Calculated properties

At the r²SCAN+rVV10 level, Na$_2$NpSe$_3$ (space group C2/m) shows a valence-band separation E$_{v1}$ − E$_{v2}$ within the VBM spin channel of 0.07 eV.